Computed values

| crystal | symmetry | case | functional | intragranular κ_lat along the a axis (grain size 100 nm) [W/m·K] | κ_L along b in a single 100 nm grain [W/m·K] | lattice contribution to the thermal conductivity along c within one grain of size 100 nm [W/m·K] |
|---|---|---|---|---|---|---|
| Ni3(BO3)2 | Pnnm | at 600 K | r2SCAN+U | 4.5 | 4.3 | 4.1 |
| trirhenium nonachloride | R-3m, No. 166 | evaluated at temperature T = 300 K | r2SCAN+rVV10 | 0.80 | 0.80 | 0.46 |
| Mn3Ba4O10 | Cmce, No. 64 | evaluated at temperature T = 600 K | r2SCAN+U | 1.8 | 1.1 | 1.7 |
| SrHfGeO5 | C2/c | at 300 K | r²SCAN | 2.2 | 1.8 | 2.1 |
| Y3Se4O12F | P63, No. 173 | evaluated at temperature T = 300 K | r²SCAN | 0.83 | 0.83 | 1.2 |
| MgZn2O3 | Imm2 | at 300 K | r²SCAN | 21 | 13 | 14 |
| CuAlSiSe4 | I-4 | at 300 K | r²SCAN | 2.5 | 2.5 | 3.5 |
| Mo3WTe2Se6 | P3m1, No. 156 | evaluated at temperature T = 300 K | r2SCAN+rVV10 | 18 | 18 | 0.35 |
| Bi2TmO4I | P4/mmm, No. 123 | evaluated at temperature T = 600 K | r²SCAN | 3.0 | 3.0 | 0.58 |
| CaScS2F | P4/nmm | at 300 K | r²SCAN | 6.6 | 6.6 | 2.4 |
| CrSnRuO6 | P42nm | at 600 K | r2SCAN+U | 6.4 | 6.4 | 7.1 |
| calcium hexafluoroplatinate(IV) | R-3, No. 148 | evaluated at temperature T = 300 K | r²SCAN | 1.5 | 1.5 | 2.1 |